First-principles data

compound & space group & case & experimental value & method & result \\
\hline
SrAlO(BO3) & Pccn, no. 56 & - & - & r²SCAN shifted to the HSE06 gap & onset of direct absorption at 1 per μm 7.07 eV; calculated onset above band gap 0.59 eV; onset of direct absorption at 10 per μm 8.23 eV; direct absorption at 589 nm 0.00 per μm; efficiency of an ideal solar cell 0.5 μm thick by direct absorption 0.0 % \\
C16H12N2O2 & P-1, no. 2 & - & - & r²SCAN+rVV10 & formation energy -0.10 eV/atom \\
MgTi5Co4 & P4/mmm, no. 123 & - & - & r²SCAN & mean Bader basin volume (Mg) 8.2 Å³; mean Bader basin volume (Ti) 13.6 Å³; mean Bader basin volume (Co) 17.5 Å³ \\
Ir(100) on cubic TaN(100) & - & - & - & r²SCAN+rVV10 & work of separation 5.01 J/m²; shortest distance across 2.37 Å; contact potential 2.68 eV \\
CrSI & Pmmn, no. 59 & - & - & HSE & calculated layer band gap 1.47 eV \\
Ca4Zn3Si & Pmm2, no. 25 & - & - & r²SCAN & interband ε2 (0.5 eV) 76; interband ε2 (0.75 eV) 33; interband ε2 (1 eV) 24; interband ε2 (1.25 eV) 19; interband ε2 (1.5 eV) 19; interband ε2 (2 eV) 8.2 \\
Li5PuO5 & C2/m, no. 12 & - & - & r²SCAN+U & mean Bader charge (Li) 0.90 e; mean Bader charge (Pu) 2.52 e; mean Bader charge (O) -1.40 e \\
Sr5Fe5O14 & Pmmm & - & - & r²SCAN+U & elastic constant (C44) 96.7 GPa; elastic constant (C55) 81.9 GPa; elastic constant (C66) 96.9 GPa \\
rock-salt LaS(111) slab & Fm-3m, no. 225 & S termination above La & LaS (phase not stated): work function = 4.15 eV (1700 K, thermionic emission) & r²SCAN+rVV10 & work function 5.27 eV \\
monoclinic Na2CO3 & - & - & refractive index = 1.53 & r²SCAN shifted to the HSE06 gap & refractive index at 589 nm (at 37° from c) 1.43; refractive index at 589 nm (along b) 1.58; refractive index at 589 nm (at 24° from a) 1.59 \\
Hf2Ni3Sn2 & R3m, no. 160 & - & - & r²SCAN & elastic constant (C11) 238 GPa; elastic constant (C12) 121 GPa; elastic constant (C13) 98.7 GPa; elastic constant (C33) 235 GPa; elastic constant (C44) 56.6 GPa; elastic constant (C14) -20.7 GPa \\
InP & P4_2/mnm, no. 136 & interstitial H (H_i) & - & the study of a defect (r²SCAN+rVV10, against HSE06's band edges) & defect's formation energy in mid-gap, under the growth that favours it 1.46 eV \\